DFT results

When triclinic As2Se3 in P-1, no. 2 is calculated with r²SCAN+rVV10, the vibrational entropy at 50 K is 39.5 J/(mol K), the vibrational entropy at 100 K is 86.5 J/(mol K), the vibrational entropy at 200 K is 156.0 J/(mol K), the vibrational entropy at 298 K is 202.0 J/(mol K), the vibrational entropy at 600 K is 286.5 J/(mol K) and the vibrational entropy at 1000 K is 350.0 J/(mol K). Experiment gives As2Se3 (phase not stated) a standard entropy of 46.5 cal/(mol K) (298 K).
We ran PBEsol+DMFT on TaMoC2 in P2 and found that its electronic specific heat coefficient is 6.712 mJ/(mol K²).
We ran r²SCAN on tetragonal BaLa2Ta2N6 in I4/mmm, no. 139 and found that its E_above_hull is 25 meV/atom, its cohesive energy (E_coh) is 6.45 eV atom⁻¹, its Fermi-level density of states is 0.04 per eV per atom, its band-structure Sommerfeld coefficient γ_band is 1.0 mJ/(mol K²), its mass density is 8.05 g/cc and its formation energy E_f calculated with spin–orbit coupling (SOC) is -1.488 eV atom⁻¹.
When tetragonal RhCo2Ir2Al5 in P4/mmm, no. 123 is calculated with PBEsol+DMFT, the electronic specific heat coefficient is 13.01 mJ/(mol K²).
We ran r²SCAN on ScAu5Zn6 in Immm and found that its E_above_hull is 66 meV/atom, its cohesive energy (E_coh) is 2.80 eV atom⁻¹, its Fermi-level density of states is 0.28 per eV per atom, its band-structure Sommerfeld coefficient γ_band is 8.0 mJ/(mol K²), its mass density is 12.23 g/cc and its formation energy E_f calculated with spin–orbit coupling (SOC) is -0.312 eV atom⁻¹.
When BSi2Sb in I-42d is calculated with GGA-PBEsol, the wavenumber of the lowest-lying optical phonon at the Brillouin zone centre (negative if imaginary) is 103.1 cm^-1, the mean linear thermal expansivity at 300 K is 3.438 ppm/°C, the Grüneisen constant γ at 300 K is 0.562, the Cp at 300 K is 78.40 J/(mol K) and the entropy at 298.15 K is 84.88 J/(mol K).
We ran r²SCAN+rVV10 on triclinic BrCl3F4 in P-1, no. 2 and found that its E_above_hull is 140 meV/atom, its cohesive energy (E_coh) is 1.69 eV atom⁻¹, its Fermi-level density of states is 0.07 per eV per atom, its band-structure Sommerfeld coefficient γ_band is 1.28 mJ/(mol K²) and its mass density is 2.66 g/cc.
When tetragonal Ti3Co2Ag in P4/mmm, no. 123 is calculated with PBEsol+DMFT, the electronic specific heat coefficient is 29.370 mJ/(mol K²).
When amorphous Ni0.57Zn0.43 is calculated with r²SCAN (remark: a learned potential made the glass; some cells are partly ordered), the S_vib(300 K) is 3.98 k_B per atom and the zero-point energy is 32.3 meV/atom.
When V4Cr3Al in P4/mmm is calculated with r²SCAN, the E_above_hull is 96 meV/atom, the cohesive energy (E_coh) is 4.14 eV atom⁻¹, the Fermi-level density of states is 0.79 per eV per atom, the band-structure Sommerfeld coefficient γ_band is 14.88 mJ/(mol K²) and the mass density is 6.16 g/cc.
When rhombohedral Na3Tl3GeI8 in R-3m, no. 166 is calculated with r²SCAN+rVV10, the vibrational entropy at 50 K is 225 J/(mol K), the vibrational entropy at 100 K is 434 J/(mol K), the vibrational entropy at 200 K is 678 J/(mol K), the vibrational entropy at 298 K is 824 J/(mol K), the vibrational entropy at 600 K is 1083 J/(mol K) and the vibrational entropy at 1000 K is 1274 J/(mol K).
We ran r²SCAN on orthorhombic FrLiCmO3 in Cmcm, no. 63 and found that its E_above_hull is 0.0 meV/atom, its Fermi-level density of states is 0.41 per eV per atom, its band-structure Sommerfeld coefficient γ_band is 1.17 ×10⁻⁴ k_B/K per atom, its mass density is 8.17 g/cc, its total magnetic moment is 6 μB per formula unit and its formation energy E_f calculated with spin–orbit coupling (SOC) is -2.380 eV atom⁻¹.
We ran r²SCAN on rhombohedral CuGeAsS in R3m, no. 160 and found that its E_above_hull is 0.0 meV/atom, its cohesive energy (E_coh) is 3.66 eV atom⁻¹, its Fermi-level density of states is 0.03 per eV per atom, its band-structure Sommerfeld coefficient γ_band is 0.32 mJ/(mol K²) and its mass density is 5.04 g/cc.
When Na2CuSbS4 in Amm2 (+3% biaxial strain in the (001) plane) is calculated with PBEsol+DMFT, the electronic specific heat coefficient is 9.792 mJ/(mol K²).
When Sr6Pd3Pt in P21/m is calculated with r²SCAN, the E_above_hull is 70 meV/atom, the cohesive energy (E_coh) is 3.41 eV atom⁻¹, the Fermi-level density of states is 0.41 per eV per atom, the band-structure Sommerfeld coefficient γ_band is 9.6 mJ/(mol K²), the mass density is 5.25 g/cc and the formation energy E_f calculated with spin–orbit coupling (SOC) is -0.518 eV atom⁻¹.
When hexagonal La3AgSiS7 in P6_3, no. 173 is calculated with r²SCAN, the vibrational entropy at 50 K is 40 J/(mol K), the vibrational entropy at 100 K is 124 J/(mol K), the vibrational entropy at 200 K is 269 J/(mol K), the vibrational entropy at 298 K is 372 J/(mol K), the vibrational entropy at 600 K is 570 J/(mol K) and the vibrational entropy at 1000 K is 720 J/(mol K).
When monoclinic AlV3O9 in C2/c, no. 15 is calculated with r²SCAN, the vibrational entropy at 50 K is 20 J/(mol K), the vibrational entropy at 100 K is 62 J/(mol K), the vibrational entropy at 200 K is 157 J/(mol K), the vibrational entropy at 298 K is 238 J/(mol K), the vibrational entropy at 600 K is 421 J/(mol K) and the vibrational entropy at 1000 K is 575 J/(mol K).
When tetragonal Co6PtPd in P4/mmm, no. 123 (uniaxial [110] strain of +2.4%) is calculated with PBEsol+DMFT, the electronic specific heat coefficient is 152.56 mJ/(mol K²).
When amorphous Ti62Hf30Ta8 oxide is calculated with r²SCAN+rVV10 (remark: a learned potential made the glass), the S_vib(300 K) is 2.20 k_B per atom and the zero-point energy is 72.6 meV/atom.
We ran r²SCAN on monoclinic La2PdPtCu in P2_1/m, no. 11 and found that its E_above_hull is 92 meV/atom, its cohesive energy (E_coh) is 5.08 eV atom⁻¹, its Fermi-level density of states is 0.57 per eV per atom, its band-structure Sommerfeld coefficient γ_band is 6.65 mJ/(mol K²), its mass density is 9.32 g/cc and its formation energy E_f calculated with spin–orbit coupling (SOC) is -0.757 eV atom⁻¹.
When orthorhombic PdCoNi4 in Pmmm, no. 47 is calculated with PBEsol+DMFT, the electronic specific heat coefficient is 131.70 mJ/(mol K²).
When orthorhombic La3ZnSi2 in Cmcm, no. 63 (element: Zn) is calculated with r²SCAN+rVV10, harmonic, the upper edge divided by lower edge of the lowest-frequency gap in the r2SCAN phonon spectrum (set to 1 without a gap) is 1.28, the zero-point energy (r2SCAN) is 27.7 meV/atom, the phonon entropy at 298 K calculated with r2SCAN is 222.6 J/(mol K), the centroid of the Zn-projected phonon DOS calculated with r2SCAN is 127 cm^-1, the average force constant of the Zn atoms from the r2SCAN meta-GGA is 68 N/m and the square root of the one-axis MSD of zinc atoms at 0 K from vdW-corrected r²SCAN is 0.0477 Å.
We ran r²SCAN, harmonic on MnNi2 in I41/amd and found that its phonon entropy at 298 K calculated with r2SCAN is 81.9 J/(mol K), its max. phonon frequency at q = 0 (r2SCAN, without NAC) is 301 cm^-1, its phonon ω_min (r2SCAN, negative if imaginary, else 0) is 0 cm^-1, its lowest zone-centre optical mode frequency calculated with r2SCAN (negative if imaginary) is 100 cm^-1, its mode-averaged phonon frequency ω_avg from the r2SCAN meta-GGA is 206 cm^-1 and its zero-point energy (r2SCAN) is 38.3 meV/atom.
We ran r²SCAN on monoclinic CaSc5 in Cm, no. 8 and found that its E_above_hull is 104 meV/atom, its cohesive energy (E_coh) is 3.60 eV atom⁻¹, its Fermi-level density of states is 0.75 per eV per atom, its band-structure Sommerfeld coefficient γ_band is 10.62 mJ/(mol K²) and its mass density is 2.72 g/cc.
When Hf3Cr2Mn7 in R-3m is calculated with r²SCAN, the E_above_hull is 118 meV/atom, the cohesive energy (E_coh) is 4.08 eV atom⁻¹, the Fermi-level density of states is 0.77 per eV per atom, the band-structure Sommerfeld coefficient γ_band is 21.6 mJ/(mol K²), the mass density is 9.17 g/cc and the formation energy E_f calculated with spin–orbit coupling (SOC) is -0.028 eV atom⁻¹.
We ran r²SCAN on monoclinic Sr3Zn2Al4 in C2/m, no. 12 and found that its E_above_hull is 52 meV/atom, its cohesive energy (E_coh) is 2.77 eV atom⁻¹, its Fermi-level density of states is 0.36 per eV per atom, its band-structure Sommerfeld coefficient γ_band is 7.65 mJ/(mol K²) and its mass density is 3.59 g/cc.
We ran r²SCAN on monoclinic MnHC2O3 in P2_1/c, no. 14 and found that its vibrational entropy at 50 K is 8.4 J/(mol K), its vibrational entropy at 100 K is 29.4 J/(mol K), its vibrational entropy at 200 K is 72.1 J/(mol K), its vibrational entropy at 298 K is 108.5 J/(mol K), its vibrational entropy at 600 K is 193.2 J/(mol K) and its vibrational entropy at 1000 K is 267.4 J/(mol K).
When B2 CoAl is calculated with r²SCAN, the constant-volume heat capacity at 50 K is 3.0 J/(mol K), the constant-volume heat capacity at 100 K is 16.4 J/(mol K), the constant-volume heat capacity at 200 K is 35.4 J/(mol K), the constant-volume heat capacity at 298 K is 42.4 J/(mol K), the constant-volume heat capacity at 600 K is 47.8 J/(mol K) and the constant-volume heat capacity at 1000 K is 49.2 J/(mol K).
We ran r²SCAN on trigonal La2Pd6Si in P-3m1, no. 164 and found that its E_above_hull is 43 meV/atom, its cohesive energy (E_coh) is 4.98 eV atom⁻¹, its Fermi-level density of states is 0.58 per eV per atom, its band-structure Sommerfeld coefficient γ_band is 12.24 mJ/(mol K²) and its mass density is 9.31 g/cc.
When tetragonal TiRh2Ir in P4/mmm, no. 123 is calculated with r²SCAN, the E_above_hull is 0.0 meV/atom, the cohesive energy (E_coh) is 6.38 eV atom⁻¹, the Fermi-level density of states is 0.71 per eV per atom, the band-structure Sommerfeld coefficient γ_band is 6.68 mJ/(mol K²), the mass density is 13.17 g/cc and the formation energy E_f calculated with spin–orbit coupling (SOC) is -0.710 eV atom⁻¹.
When rhombohedral HfTa2VC3 in R3m, no. 160 is calculated with PBEsol+DMFT, the electronic specific heat coefficient is 19.971 mJ/(mol K²).
We ran r²SCAN on orthorhombic Ca2InSi2 in Cmmm, no. 65 and found that its E_above_hull is 51 meV/atom, its cohesive energy (E_coh) is 3.68 eV atom⁻¹, its Fermi-level density of states is 0.35 per eV per atom, its band-structure Sommerfeld coefficient γ_band is 4.10 mJ/(mol K²) and its mass density is 3.48 g/cc.